Computed values

optB88-vdW predicts that Sb substituting for Te (next to 6 Sn) in Pb2Sn2SeTe3 [R3m] (16.7% Sb) has a calculated gap between filled and empty levels of 0.000 eV.
r2SCAN+rVV10 shifted to the HSE06 gap predicts that Rb2NpBr4Cl2 [C2/m] has a refractive index at long wavelengths of 1.79, an electronic permittivity of 3.20, a refractive index at 589 nm of 1.83, a birefringence at long wavelengths of 0.045, a birefringence at 589 nm of 0.056 and a Abbe number of 26.
r2SCAN meta-GGA gives scheelite-type lithium ytterbium tetrafluoride (for T = 600 K) a median free path (heat carriers) of 17 nm, a median speed (heat carriers) of 2.3 km/s and a median lifetime (heat carriers) of 6.0 ps.
r2SCAN+D3(BJ) gives ordered SrTe$_{0.25}$Se$_{0.75}$ [P4/mmm, #123] a hole mass (harmonic mean over directions) of 0.422 m_e.
r2SCAN+rVV10 predicts that ZnEuFrTe$_3$ [Cmcm, #63] has a field gradient Vzz (Zn) of -2.73 ×10²¹ V/m², a field gradient's asymmetry (Zn) of 0.37, a quadrupole coupling size (Zn) of 8.04 MHz and a highest NQR line (Zn) of 2.35 MHz.
r2SCAN+rVV10 predicts that potassium acid oxalate (KHC$_2$O$_4$) [P2$_1$/c, #14] has a bulk modulus of 27 GPa.
r2SCAN + SOC gives Cd$_5$OS$_4$ [I$\bar{4}$m2, #119] (remark: The undoped crystal's own electrons and holes change the coefficient by 10 μV/K or more up to 10¹⁸ per cm³ at 900 K, and the second set's often at heavier doping and lower temperature too. Those values hang on the gap, and on giving electrons and holes the same relaxation time. r2SCAN usually makes a gap too narrow) a undoped Seebeck coefficient (900 K) of -517 μV/K.
r2SCAN meta-GGA predicts that Ru$_2$CaKO$_8$ [P$\bar{3}$m1, #164] has a nearest neighbours (Ru–O) of 1.72 Å, a nearest neighbours (Ca–O) of 2.31 Å and a nearest neighbours (K–O) of 2.84 Å.
r2SCAN + SOC predicts that valence-band holes in Li$_5$NBr$_2$ [Immm, #71] (remark: The holes are so heavy that they may hop rather than move in bands, which the calculation assumes) has a Seebeck coefficient at 900 K (doping 1e+18 per cm³) of 891 μV/K, a Seebeck coefficient at 900 K (doping 1e+19 per cm³) of 692 μV/K, a Seebeck coefficient at 900 K (doping 1e+20 per cm³) of 494 μV/K and a Seebeck coefficient at 900 K (doping 1e+21 per cm³) of 296 μV/K.
r2SCAN meta-GGA gives Rh$_3$Nd$_2$Ge$_5$ [Ibam, #72] an electrons per atom (filled shells, Nd 5d) of 2.2, a band centre from the Fermi level (filled shells, Nd 5d) of -2.67 eV, an electrons per atom (filled shells, Rh 4d) of 8.4, a band centre from the Fermi level (filled shells, Rh 4d) of -2.89 eV, an electrons per atom (filled shells, Ge 4s) of 1.4 and a band centre from the Fermi level (filled shells, Ge 4s) of -9.03 eV.
r2SCAN0 gives a titanium-for-vanadium substitution in InVF$_3$ [Pm$\bar{3}$m, #221] (on 1 of 6 sublattice sites) a calculated gap between filled and empty levels of 1.991 eV, a net spin moment of the cell of 1 μB and a largest spin moment on one atom of 2.460 μB.
r2SCAN meta-GGA predicts that a (101) slab of SnIn$_2$ZnP$_4$ [I$\bar{4}$2m, #121] (terminated by a half layer of Zn over P) has a filled surface states above valence top of 0.36 eV and a tensile surface stress averaged over directions of 0.1 N/m.
r2SCAN+rVV10 predicts that AuTlH$_2$F$_8$ [P$\bar{1}$, #2] has a hole density of states mass of 4.1 m_e, an effective density of valence states at 300 K of 2.1e+20 per cm³ and a distance to the next valence band of 0.84 eV.
r2SCAN+rVV10 predicts that Li2PdCl5 [Cmcm] has a volume of 21.4 Å³/atom.
r2SCAN meta-GGA predicts that L21 AlTiCu$_2$ has a unscreened plasma energy of free electrons of 4.84 eV, a lowest plasmon of 15.44 eV, an interband onset of 0.33 eV, a sunlight absorbed by an opaque piece of 51 %, a daylight through a 10 nm film of 40 % and a mean interband ε2 from 800 to 2500 nm of 17.
r2SCAN meta-GGA predicts that rhombohedral europium oxide fluoride (for T = 600 K) has a lattice thermal conductivity of 4.0 W/(m K), an isotopically pure lattice thermal conductivity of 4.1 W/(m K), a lattice thermal conductivity in 100 nm grains of 3.1 W/(m K), a lattice thermal diffusivity of 1.4 mm²/s, an isochoric heat capacity of 2.84 MJ/(m³ K) and a heat capacity weighted anharmonic linewidth percent of frequency of 4.6.